Simulation summary

amorphous AlN, interstitial Al by HSE06 (remark: this method missed its lab check in oxides; a learned potential made the glass; only 3 of 6 sites gave a value) → site-to-site standard deviation of the vertical transition level (+1 → +2) relative to the valence band maximum 0.84 eV
amorphous Al₃NO₃, Ni_Al by HSE06 (remark: this method missed its lab check in oxides; a learned potential made the glass; only 2 of 6 sites gave a value) → site-to-site standard deviation of the vertical transition level (+1 → 0) relative to the valence band maximum 0.60 eV, site-to-site standard deviation of the vertical transition level (-1 → -2) relative to the valence band maximum 0.09 eV
amorphous TeO2, interstitial H by HSE06 (remark: this method missed its lab check; a learned potential made the glass; only 3 of 6 sites gave a value) → site-to-site standard deviation of the vertical transition level (-1 → 0) relative to the valence band maximum 0.40 eV
amorphous GeO₂, electrons trapped by the film itself by HSE06 (remark: this method missed its lab check; a learned potential made the glass) → site-to-site standard deviation of the vertical transition level (-1 → 0) relative to the valence band maximum 0.66 eV, site-to-site standard deviation of the vertical transition level (-2 → -1) relative to the valence band maximum 0.77 eV